self-consistent phonons (a learned potential corrected by PBEsol, on DFT's structure as the potential relaxed it when warm) predicts that LiY2AgS4 (space group C2/m) (temperature: 300) has a lowest static frequency in the superlattice at 300 K by SCPH in a potential corrected to PBEsol of 15 cm⁻¹, a static frequency of the softest mode that doubles the cell at 300 K by SCPH in a potential corrected to PBEsol of 17 cm⁻¹, a static frequency of the lowest optical mode at Γ at 300 K by SCPH in a potential corrected to PBEsol of 26 cm⁻¹, a static frequency of the lowest optical mode at Γ, if it's polar, at 300 K by SCPH in a potential corrected to PBEsol of 26 cm⁻¹, an anharmonicity σ, with zero-point motion, at 300 K by SCPH in a potential corrected to PBEsol of 0.34 and a volume at 300 K by SCPH in a potential corrected to PBEsol of 20.35 Å³ per atom.
self-consistent phonons (a learned potential corrected by PBEsol, on DFT's structure as the potential relaxed it when warm) gives UBaO2F4 (space group C2/m) (temperature: 300) a lowest static frequency in the superlattice at 300 K by SCPH in a potential corrected to PBEsol of -50 cm⁻¹, a static frequency of the softest mode that doubles the cell at 300 K by SCPH in a potential corrected to PBEsol of 5 cm⁻¹, a static frequency of the lowest optical mode at Γ at 300 K by SCPH in a potential corrected to PBEsol of -50 cm⁻¹ and an anharmonicity σ at 300 K by SCPH in a potential corrected to PBEsol of 0.34.
self-consistent phonons (a learned potential corrected by PBEsol, on DFT's structure as the potential relaxed it when warm) predicts that ordered Cs1.5Na0.5Te (space group Cmcm) (temperature: 300) has a lowest static frequency in the superlattice at 300 K by SCPH in a potential corrected to PBEsol of 11 cm⁻¹, a static frequency of the softest mode that doubles the cell at 300 K by SCPH in a potential corrected to PBEsol of 11 cm⁻¹, a static frequency of the lowest optical mode at Γ at 300 K by SCPH in a potential corrected to PBEsol of 26 cm⁻¹, an anharmonicity σ at 300 K by SCPH in a potential corrected to PBEsol of 0.35, a volume at 300 K by SCPH in a potential corrected to PBEsol of 49.55 Å³ per atom and a vibrational free energy at 300 K by SCPH in a potential corrected to PBEsol of -98.2 meV per atom.